DFT results

| Crystal | Symmetry | System | Theory | Remark | Result |
|---|---|---|---|---|---|
| CrGaSe3 | P-1 | - | PBEsol+DMFT | - | largest lasting moment of a d shell in the paramagnet 3.241 μB; largest instantaneous moment of a d shell 3.440 μB |
| TiAl3-type VPt3 | - | +1.5% axial strain in the [110] direction | PBEsol+DMFT | - | largest lasting moment of a d shell in the paramagnet 0.667 μB; largest instantaneous moment of a d shell 1.979 μB; mass enhancement of the quasiparticles 1.395 |
| chalcopyrite AgGaSe2 | - | ruthenium substituting for gallium (RuGa), 1/10 substitution | PBEsol+DMFT | - | largest lasting moment of a d shell in the paramagnet 0.792 μB; largest instantaneous moment of a d shell 1.578 μB |
| RuAgCuO4 | No. 74 | neutral silver antisite on the ruthenium site (AgRu), 28-atom simulation cell | PBEsol+DMFT | - | largest lasting moment of a d shell in the paramagnet 1.384 μB; largest instantaneous moment of a d shell 2.083 μB |
| CoPt6In | P4/mmm | +0.5% biaxial strain in the (001) plane | PBEsol+DMFT | not the ground state | largest lasting moment of a d shell in the paramagnet 1.663 μB; largest instantaneous moment of a d shell 1.913 μB |
| PdInSn | No. 160 | in the unit cell of AgInSn | PBEsol+DMFT | - | largest lasting moment of a d shell in the paramagnet 0.000 μB; largest instantaneous moment of a d shell 0.657 μB; mass enhancement of the quasiparticles 1.006 |
| Co2CuIn | No. 123 | - | PBEsol+DMFT | - | largest lasting moment of a d shell in the paramagnet 1.179 μB; largest instantaneous moment of a d shell 1.683 μB; mass enhancement of the quasiparticles 4.237 |
| Li2RuO3 | No. 71 | - | PBEsol+DMFT | - | largest lasting moment of a d shell in the paramagnet 1.078 μB; largest instantaneous moment of a d shell 1.829 μB; mass enhancement of the quasiparticles 2.309 |
| La6Co2Ni | P-31m | - | PBEsol+DMFT | - | largest lasting moment of a d shell in the paramagnet 0.006 μB; largest instantaneous moment of a d shell 1.385 μB; mass enhancement of the quasiparticles 1.031 |
| VCu | No. 123 | - | PBEsol+DMFT | - | largest lasting moment of a d shell in the paramagnet 0.408 μB; largest instantaneous moment of a d shell 1.960 μB; mass enhancement of the quasiparticles 1.363 |
| Gd2NiAl4Si2 | I4/mmm | - | PBEsol+DMFT | - | largest lasting moment of a d shell in the paramagnet 0.006 μB; largest instantaneous moment of a d shell 0.951 μB; mass enhancement of the quasiparticles 1.013 |
| BaCo2Si | P63/mmc | -3.6% biaxial strain in the (0001) plane | PBEsol+DMFT | - | largest lasting moment of a d shell in the paramagnet 0.344 μB; largest instantaneous moment of a d shell 1.369 μB; mass enhancement of the quasiparticles 1.580 |
| TaV2Ge6 | No. 21 | - | PBEsol+DMFT | - | largest lasting moment of a d shell in the paramagnet 0.309 μB; largest instantaneous moment of a d shell 1.917 μB; mass enhancement of the quasiparticles 1.233 |
| CrPd6In | P4/mmm | +1% uniaxial strain along [100] | PBEsol+DMFT | - | largest lasting moment of a d shell in the paramagnet 4.106 μB; largest instantaneous moment of a d shell 4.234 μB |
| PtPdSe3S | No. 12 | P-1 ordered phase, 46% dissimilar pairs | PBEsol+DMFT | - | largest lasting moment of a d shell in the paramagnet 0.050 μB; largest instantaneous moment of a d shell 0.959 μB; mass enhancement of the quasiparticles 1.028 |
| Heusler TiCo2Al | - | biaxially strained by +1.2% in the (001) plane | PBEsol+DMFT | - | largest lasting moment of a d shell in the paramagnet 0.364 μB; largest instantaneous moment of a d shell 1.582 μB; mass enhancement of the quasiparticles 1.698 |
| Nb3C2 | No. 167 | (0001)-oriented surface, 10.0-Å-thick slab | PBEsol+DMFT | - | largest lasting moment of a d shell in the paramagnet 0.143 μB; largest instantaneous moment of a d shell 1.697 μB; mass enhancement of the quasiparticles 1.110 |
| FePdNi | No. 107 | - | PBEsol+DMFT | - | largest lasting moment of a d shell in the paramagnet 2.571 μB; largest instantaneous moment of a d shell 2.788 μB |
| Mg3ZrCu8 | No. 156 | iron substituting for copper (FeCu) (site 1 of 4), 1/24 substitution | PBEsol+DMFT | - | largest lasting moment of a d shell in the paramagnet 2.348 μB; largest instantaneous moment of a d shell 2.548 μB |
| L12 PtNi3 | Pm-3m | -1% biaxial strain in the (111) plane | PBEsol+DMFT | - | largest lasting moment of a d shell in the paramagnet 0.295 μB; largest instantaneous moment of a d shell 1.050 μB; mass enhancement of the quasiparticles 1.898 |
| Fe2CoPd8 | C2/m | - | PBEsol+DMFT | - | largest lasting moment of a d shell in the paramagnet 2.958 μB; largest instantaneous moment of a d shell 3.074 μB |
| MnGeSe4 | P2/m | sheet, 1 layer | PBEsol+DMFT | - | largest lasting moment of a d shell in the paramagnet 2.980 μB; largest instantaneous moment of a d shell 3.247 μB |
| CoCuAl3 | No. 160 | (11-20)-oriented surface, 4.1-Å-thick slab | PBEsol+DMFT | - | largest lasting moment of a d shell in the paramagnet 1.246 μB; largest instantaneous moment of a d shell 1.698 μB; mass enhancement of the quasiparticles 2.803 |
| PdCoPt4 | No. 47 | - | PBEsol+DMFT | - | largest lasting moment of a d shell in the paramagnet 1.454 μB; largest instantaneous moment of a d shell 1.871 μB; mass enhancement of the quasiparticles 2.009 |
| SrCoSn2Ge | No. 107 | - | PBEsol+DMFT | - | largest lasting moment of a d shell in the paramagnet 0.115 μB; largest instantaneous moment of a d shell 1.352 μB; mass enhancement of the quasiparticles 1.178 |
| MnCo2Pt | P4/mmm | - | PBEsol+DMFT | - | largest lasting moment of a d shell in the paramagnet 3.623 μB; largest instantaneous moment of a d shell 3.780 μB |
| TiZrVTe6 | No. 8 | - | PBEsol+DMFT | - | largest lasting moment of a d shell in the paramagnet 1.805 μB; largest instantaneous moment of a d shell 2.427 μB; mass enhancement of the quasiparticles 2.520 |
| MnAuO3 | P21/m | - | PBEsol+DMFT | not the ground state | largest lasting moment of a d shell in the paramagnet 3.864 μB; largest instantaneous moment of a d shell 3.951 μB |
| Nb3TeI7 | No. 156 | - | PBEsol+DMFT | - | largest lasting moment of a d shell in the paramagnet 0.086 μB; largest instantaneous moment of a d shell 1.687 μB |
| Hf3TiBi2As2 | No. 164 | P-3m1 ordered phase, 0% dissimilar pairs | PBEsol+DMFT | - | largest lasting moment of a d shell in the paramagnet 0.115 μB; largest instantaneous moment of a d shell 1.658 μB; mass enhancement of the quasiparticles 1.077 |
| NiAu2 | No. 12 | (0 0 1)-oriented surface, 13.4-Å-thick slab | PBEsol+DMFT | - | largest lasting moment of a d shell in the paramagnet 0.471 μB; largest instantaneous moment of a d shell 1.018 μB; mass enhancement of the quasiparticles 2.746 |
| V3S2 | No. 139 | - | PBEsol+DMFT | - | largest lasting moment of a d shell in the paramagnet 0.194 μB; largest instantaneous moment of a d shell 1.846 μB; mass enhancement of the quasiparticles 1.266 |